LaVOS₂ in C2/m by DFT (r2SCAN) → hydrostatic bulk modulus 109 GPa
Sr4(CN2)N2 in Pnma by DFT (r2SCAN) → hydrostatic bulk modulus 46.7 GPa
orthorhombic ErVO₃ by r²SCAN+U (remark: 4f levels left out; 4f moments left out) → hydrostatic bulk modulus 206 GPa
Cu2Al2SeS3 in C2 by DFT (r2SCAN) → hydrostatic bulk modulus 83.8 GPa
TiNiRuPt in Pmmm by DFT (r2SCAN) → hydrostatic bulk modulus 212 GPa
alpha-La₂W₂O₉ by DFT (r2SCAN) → hydrostatic bulk modulus 97.6 GPa
Sr2MnTaO6 in I4/mmm by r²SCAN+U → hydrostatic bulk modulus 161 GPa
Ca₁₂Al₁₄O₃₃ in I4̄ by DFT (r2SCAN) → hydrostatic bulk modulus 106 GPa